Computed values

Task: estimate the PBEsol result for Fe₁₃Si₃ (iron silicide) in Pm3̄m, No. 221.
Answer: electronic mean free path λ at T = 300 K weighted by contribution to the current 4.4 nm and current polarization (j_maj − j_min)/(j_maj + j_min) 21 %

Q: What does PBEsol give for plutonium disilicide in P6/mmm, No. 191?
A: The electronic mean free path λ at T = 300 K weighted by contribution to the current is 4.8 nm and the abs((j_↑ − j_↓)/(j_↑ + j_↓)) is 0.0 %.

Q: What does PBEsol give for L12 CrPt3 in Pm-3m?
A: The electronic mean free path λ at T = 300 K weighted by contribution to the current is 4.0 nm and the abs((j_↑ − j_↓)/(j_↑ + j_↓)) is 0.0 %.

Task: estimate the PBEsol result for epsilon-triiron carbide.
Answer: electronic mean free path λ at T = 300 K weighted by contribution to the current 5.2 nm and current polarization (j_maj − j_min)/(j_maj + j_min) 59 %